compound & space group & method & result \\
\hline
Cu2CdTiS2Se2 & Fmm2 & r2SCAN meta-GGA & unit cell volume 691.4 Å³; number of atoms in the cell 32 \\
LiFeTiO4 & P4_122 & r2SCAN+U & unit cell volume (Z = 4) 289.0 Å³ \\
GaTe & I4/mcm & DFT (PBE) & unit cell volume 458.0 Å³; number of formula units Z 8; volume per atom 28.63 Å³ \\
AlN & Fm-3m & PET-OMat-S (machine-learned potential) & unit cell volume 67.34 Å³; number of formula units Z 4 \\
Hf2ZrS5Se & Cm & PET-OMat-S+D3(BJ) (machine-learned potential) & unit cell volume (18 atoms) 398.2 Å³ \\
Ni2Zn2Ge & P-3m1 & MACE-MPA-0 (machine-learned potential) & unit cell volume 70.24 Å³; number of atoms in the cell 5; volume per atom 14.05 Å³ \\
Ti2SSe3 & P-3m1 & vdW-DF-cx & unit cell volume 246.6 Å³; number of formula units Z 2; volume per atom 20.55 Å³ \\
Ga6AlP5As2 & R3m & PET-OMat-S (machine-learned potential) & unit cell volume (hexagonal axes, 42 atoms) 909.4 Å³; volume per atom 21.65 Å³ \\
HfSiCSn & P3m1 & PET-OMat-S (machine-learned potential) & unit cell volume 75.43 Å³; number of formula units Z 1; volume per atom 18.86 Å³ \\
NaLaLi2Cl6 & R3 & rev-vdW-DF2 & unit cell volume (hexagonal axes, 30 atoms) 702.7 Å³; volume per atom 23.42 Å³ \\
BaLaCuS3 & P2_1/m & r2SCAN meta-GGA & unit cell volume (12 atoms) 316.9 Å³ \\
Cu7Si6O18 & R3 & r2SCAN meta-GGA & unit cell volume (hexagonal axes) 1422 Å³; number of formula units Z 3; volume per atom 15.29 Å³ \\
TlCeTeS & R3m & r2SCAN+rVV10 & unit cell volume (hexagonal axes, Z = 3) 386.3 Å³; volume per atom 32.19 Å³ \\
CaRh4P3 & P4/mmm & r2SCAN meta-GGA & unit cell volume (Z = 1) 119.7 Å³ \\
ZrCuPdAl & F-43m & DFT-LDA & unit cell volume 243.2 Å³; number of atoms in the cell 16; volume per atom 15.20 Å³ \\
VGeO4 & I4_1md & PET-OMat-S (machine-learned potential) & unit cell volume 240.3 Å³; number of formula units Z 4 \\